First-principles data

With r²SCAN, we obtain for Sc6Ni2Ge [Immm] an E above hull of 41 meV/atom, a cohesive energy of 4.61 eV/atom, a total density of states (TDOS) at EF of 0.62 per eV per atom, a γ_band of 13.23 mJ/(mol K²) and a calculated density of 4.34 g/cm³.
Calculations on GaPd4Ca2Ge3 [P-4m2] with r²SCAN yield an E above hull of 29 meV/atom, a cohesive energy of 4.23 eV/atom, a total density of states (TDOS) at EF of 0.47 per eV per atom, a γ_band of 11.1 mJ/(mol K²) and a calculated density of 7.04 g/cm³.
Calculations on Cd2PdRhLi4 [P-4m2] with r²SCAN yield an E above hull of 3 meV/atom, a cohesive energy of 2.55 eV/atom, a total density of states (TDOS) at EF of 0.34 per eV per atom, a γ_band of 6.48 mJ/(mol K²) and a calculated density of 6.14 g/cm³.
With PBEsol+DMFT, we obtain for PdFe4Hf [F-43m] (shear strain of +4.5% between the [110] and [001] directions) a Sommerfeld parameter γ of 170.34 mJ/(mol K²).
With PBEsol+DMFT at 600 K with a fixed double counting, we obtain for trigonal V6C5 a magnetic-ion contribution to the states at the poorer edge of the DMFT gap (0 if there is no gap or a wide band sets it) of 0.00 % and an electronic heat capacity coefficient by DMFT of 14.7 mJ/(mol K²).
Calculations on Zn9Ni4La11 [Cmmm] with a learned potential, harmonic, at constant volume, without any electrons' part, on a structure that the potential relaxed and DFT didn't yield a harmonic heat capacity at 298 K by a learned potential of 586 J/(mol K).
Calculations on ScZr3N5 [Cmcm] with PET-MAD, harmonic, at constant volume, on a structure that the potential relaxed and DFT didn't yield a harmonic heat capacity at 298 K by a learned potential of 171.0 J/(mol K).
With r²SCAN, we obtain for Au4Ag2Pd5 [P-1] an E above hull of 0.0 meV/atom, a cohesive energy of 3.74 eV/atom, a total density of states (TDOS) at EF of 0.33 per eV per atom, a γ_band of 8.7 mJ/(mol K²), a calculated density of 14.29 g/cm³ and a ΔEf with SOC of -0.119 eV/atom.
With r²SCAN, we obtain for Zr12Co5Bi [Immm] an E above hull of 74 meV/atom, a cohesive energy of 5.42 eV/atom, a total density of states (TDOS) at EF of 0.73 per eV per atom, a γ_band of 31.1 mJ/(mol K²), a calculated density of 7.40 g/cm³ and a ΔEf with SOC of -0.178 eV/atom.
Calculations on BiAu2Ca3 [P-3m1] with r²SCAN yield an E above hull of 57 meV/atom, a cohesive energy of 3.44 eV/atom, a total density of states (TDOS) at EF of 0.27 per eV per atom, a γ_band of 3.78 mJ/(mol K²), a calculated density of 7.61 g/cm³ and a ΔEf with SOC of -0.863 eV/atom.
Calculations on amorphous Ta57La43 oxide with r2SCAN+rVV10 (remark: a learned potential made the glass) yield a vibrational entropy at room temperature of 2.72 k_B per atom and a zero-point vibrational energy of 64.3 meV/atom.
Calculations on Ni2LaSbP [P4/nmm] with r²SCAN yield an E above hull of 53 meV/atom, a cohesive energy of 4.74 eV/atom, a total density of states (TDOS) at EF of 0.39 per eV per atom, a γ_band of 4.65 mJ/(mol K²), a calculated density of 7.57 g/cm³ and a ΔEf with SOC of -0.908 eV/atom.
Calculations on VNb3C2P2 [P3m1] with r²SCAN yield an E above hull of 51 meV/atom, a cohesive energy of 6.59 eV/atom, a total density of states (TDOS) at EF of 0.36 per eV per atom, a γ_band of 6.80 mJ/(mol K²) and a calculated density of 6.63 g/cm³.
With PBEsol+DMFT, we obtain for Au4Ti [C2/m] a Sommerfeld parameter γ of 6.205 mJ/(mol K²).
With PBEsol+DMFT, we obtain for SrMnIrP2 [I-4m2] a Sommerfeld parameter γ of 8.905 mJ/(mol K²).
With r²SCAN, we obtain for GaCuF6 [R-3] a lattice vibrational entropy at 50 K of 7.2 J/(mol K), a lattice vibrational entropy at 100 K of 36.0 J/(mol K), a lattice vibrational entropy at 200 K of 105.6 J/(mol K), a lattice vibrational entropy at 298 K of 164.8 J/(mol K), a lattice vibrational entropy at 600 K of 288.8 J/(mol K) and a lattice vibrational entropy at 1000 K of 387.2 J/(mol K).
With PBEsol+DMFT, we obtain for Cu4TiSc [P4/mmm] a Sommerfeld parameter γ of 12.120 mJ/(mol K²).
Calculations on ordered Mg0.5Zn2.5Pd2 [P4/mmm] with r²SCAN yield an E above hull of 55 meV/atom, a cohesive energy of 3.03 eV/atom, a total density of states (TDOS) at EF of 0.30 per eV per atom, a γ_band of 3.55 mJ/(mol K²) and a calculated density of 8.91 g/cm³.
With r²SCAN, we obtain for IrBaTeO6 [P312] a lattice vibrational entropy at 50 K of 20.7 J/(mol K), a lattice vibrational entropy at 100 K of 58.5 J/(mol K), a lattice vibrational entropy at 200 K of 130.5 J/(mol K), a lattice vibrational entropy at 298 K of 191.7 J/(mol K), a lattice vibrational entropy at 600 K of 325.8 J/(mol K) and a lattice vibrational entropy at 1000 K of 435.6 J/(mol K).
With r2SCAN+rVV10, we obtain for Cs2CrAs2 [Ibam] an E above hull of 20 meV/atom, a cohesive energy of 2.78 eV/atom, a total density of states (TDOS) at EF of 0.68 per eV per atom, a γ_band of 8.00 mJ/(mol K²) and a calculated density of 4.40 g/cm³.
Calculations on Fe7MnCaSr7O24 [R3m] with r2SCAN+U yield an E above hull of 13 meV/atom, a total density of states (TDOS) at EF of 0.12 per eV per atom, a γ_band of 11.2 mJ/(mol K²) and a calculated density of 5.45 g/cm³.
Calculations on Ni3Co3Fe [R3m] with PBEsol+DMFT yield a Sommerfeld parameter γ of 107.73 mJ/(mol K²).
Calculations on Cs3AgCa2Cl9 [P-3m1] with r2SCAN+rVV10 yield an E above hull of 53 meV/atom, a cohesive energy of 3.66 eV/atom, a total density of states (TDOS) at EF of 0.53 per eV per atom, a γ_band of 18.8 mJ/(mol K²) and a calculated density of 3.38 g/cm³.
Calculations on TcCl4 [Pbca] with r2SCAN+rVV10 yield a heat capacity Cv at 50 K of 35.5 J/(mol K), a heat capacity Cv at 100 K of 71.0 J/(mol K), a heat capacity Cv at 200 K of 103.0 J/(mol K), a heat capacity Cv at 298 K of 113.5 J/(mol K), a heat capacity Cv at 600 K of 122.0 J/(mol K) and a heat capacity Cv at 1000 K of 123.5 J/(mol K).
Calculations on amorphous B0.51C0.14N0.35 (2.341 g/cm3) with r2SCAN+rVV10 (remark: a learned potential made the glass) yield a vibrational entropy at room temperature of 0.833 k_B per atom and a zero-point vibrational energy of 143 meV/atom.
Calculations on Ga2ZnIr4Ni [P4/mmm] with r²SCAN yield an E above hull of 19 meV/atom, a cohesive energy of 5.35 eV/atom, a total density of states (TDOS) at EF of 0.38 per eV per atom, a γ_band of 7.12 mJ/(mol K²), a calculated density of 15.98 g/cm³ and a ΔEf with SOC of -0.289 eV/atom.
With r²SCAN, we obtain for CoHoGe [Pnma] a lattice vibrational entropy at 50 K of 10.5 J/(mol K), a lattice vibrational entropy at 100 K of 36.6 J/(mol K), a lattice vibrational entropy at 200 K of 78.6 J/(mol K), a lattice vibrational entropy at 298 K of 106.5 J/(mol K), a lattice vibrational entropy at 600 K of 157.5 J/(mol K) and a lattice vibrational entropy at 1000 K of 195.6 J/(mol K).
Calculations on Ag3Sn with Cu substituted for 7 of the 18 Ag atoms and Al for 2 of the 6 Sn atoms with r²SCAN (remark: it fails the test of stability) yield a reaction volume change ΔV/V0 (elements → compound) of -4.99 %, a formation enthalpy of 0.0040 eV/atom and an energy above the convex hull of competing phases of 0.0823 eV/atom.
Calculations on HfTi3O5 [C2/m] with PET-OMat, harmonic, at constant volume, on a structure that the potential relaxed and DFT didn't yield a harmonic heat capacity at 298 K by a learned potential of 176.4 J/(mol K).
With r²SCAN, we obtain for CuPd3Am4 [Pmm2] a cohesive energy of 3.69 eV/atom, a total density of states (TDOS) at EF of 0.58 per eV per atom, a γ_band of 10.88 mJ/(mol K²), a calculated density of 11.84 g/cm³ and a ΔEf with SOC of -0.549 eV/atom.
Calculations on Al7Zn2Ti2 [C2/m] with r²SCAN yield an E above hull of 101 meV/atom, a cohesive energy of 3.62 eV/atom, a total density of states (TDOS) at EF of 0.32 per eV per atom, a γ_band of 8.2 mJ/(mol K²) and a calculated density of 3.87 g/cm³.
With r2SCAN+U, we obtain for NiBi2O6 [P42/mnm] a heat capacity Cv at 50 K of 30.6 J/(mol K), a heat capacity Cv at 100 K of 79.2 J/(mol K), a heat capacity Cv at 200 K of 144.0 J/(mol K), a heat capacity Cv at 298 K of 177.3 J/(mol K), a heat capacity Cv at 600 K of 210.6 J/(mol K) and a heat capacity Cv at 1000 K of 218.7 J/(mol K).